compound, space group, method, result
orthorhombic C14H22N2Sn, Cmcm, HSE06, computed least direct gap 3.05 eV; computed band gap with spin-orbit coupling 2.52 eV; computed least direct gap with spin-orbit coupling 3.03 eV
trigonal Cl6HgRbSb, P312, r²SCAN+rVV10, computed least direct gap 2.98 eV; computed band gap with spin-orbit coupling 2.68 eV
hexagonal CsO3Pt, P6_3/mmc, HSE06, computed least direct gap 1.09 eV
monoclinic K4Mo5O15(SeO3)2·2H2O, C2, HSE06, computed least direct gap 4.14 eV; computed band gap with spin-orbit coupling 4.13 eV
cubic Br6Fr2W, Fm-3m, HSE06, computed least direct gap 1.36 eV
Li2BeH4, I-42m, r²SCAN, computed least direct gap 6.14 eV
orthorhombic GeMnO4Zn, Pnma, HSE06, computed least direct gap 2.86 eV
rhombohedral La6O12Re, R-3, HSE06, computed least direct gap 1.65 eV